Simulation summary

SrCaHfRuO6 in I-4 by rSCAN => computed VBM–CBM gap 0.00 eV